{"formula": "SnHfTe₄", "sg": "C2/m", "xc": "r2SCAN meta-GGA", "remark": "doubtful", "density of states within about 0.2 eV of the Fermi level [states/eV per atom]": 0.374}
{"formula": "Sn₃Nb₄Ti₄", "sg": "I4/mmm", "xc": "r2SCAN meta-GGA", "nearest neighbours (Ti–Nb) [Å]": 2.82, "nearest neighbours (Nb–Sn) [Å]": 2.92, "nearest neighbours (Ti–Sn) [Å]": 2.93}
{"formula": "Bi₆Ag₃PtNi₂", "sg": "R3̄", "case": "+0.5% biaxial strain in the (0001) plane", "xc": "AM05", "density of states within about 0.4 eV of the Fermi level [states/eV per atom]": 0.413}
{"formula": "BaSrTeSe", "sg": "R3m", "xc": "r2SCAN and r2SCAN+rVV10", "electronic permittivity": 5.15, "ionic permittivity": 5.90, "refractive index": 2.27, "birefringence": 0.001, "reflectance below the gap": 0.151, "electronic polarisability [Å³ per formula unit]": 20.2}
{"formula": "Ruddlesden–Popper SnCs₂I₂Cl₂", "case": "Sn-119 Mossbauer data", "xc": "r2SCAN+rVV10", "isomer shift against CaSnO3 or SnO2 (Sn) [mm/s]": 4.15, "quadrupole splitting (Sn) [mm/s]": 0.49, "field gradient Vzz (Sn) [×10²¹ V/m²]": -5.96, "field gradient's asymmetry (Sn)": 0.00}
{"formula": "AuPt₄Sc₅", "sg": "P4/mmm", "xc": "r2SCAN meta-GGA", "resistivity times mean free path along worst axis [×10⁻¹⁶ Ω m²]": 13.3}
{"formula": "In₂HfSc₉", "sg": "P4/mmm", "xc": "r2SCAN meta-GGA", "elastic constant (C11) [GPa]": 98.1, "elastic constant (C12) [GPa]": 47.4, "elastic constant (C13) [GPa]": 50.2, "elastic constant (C33) [GPa]": 92.4, "elastic constant (C44) [GPa]": 57.7, "elastic constant (C66) [GPa]": 58.2}
{"formula": "Ti₂CeO₆", "sg": "C2/c", "case": "free carriers (electrons)", "xc": "HSE06 with spin–orbit coupling", "remark": "The electrons are so heavy that they may hop rather than move in bands, which the calculation assumes", "Seebeck coefficient at 900 K (doping 1e+18 per cm³) [μV/K]": -959, "Seebeck coefficient at 900 K (doping 1e+19 per cm³) [μV/K]": -761, "Seebeck coefficient at 900 K (doping 1e+20 per cm³) [μV/K]": -562, "Seebeck coefficient at 900 K (doping 1e+21 per cm³) [μV/K]": -363}
{"formula": "ZnCa₅O₆", "sg": "C2/m", "xc": "r2SCAN meta-GGA", "density [g/cm³]": 3.83, "energy above competing phases [meV/atom]": 58, "cohesive energy [eV/atom]": 5.31}
{"formula": "PdCs₂Sb₂(010) surface", "sg": "Cmcm", "case": "top layer Cs, then CsSb₂", "xc": "r2SCAN+rVV10", "surface energy [J/m²]": 0.25}
{"formula": "ordered Mg₀.₇₅Zn₀.₂₅O", "sg": "Cmmm", "case": "point defect Oᵢ", "xc": "r2SCAN with HSE06 band edges", "unpaired electrons (charge +1)": 1, "unpaired electrons (charge 0)": 0.00, "unpaired electrons (charge -2)": 0.00}
{"formula": "BiHgSb", "sg": "C2/m", "xc": "r2SCAN+rVV10", "quadrupole coupling size (Sb) [MHz]": 47.2, "highest NQR line (Sb) [MHz]": 14.1}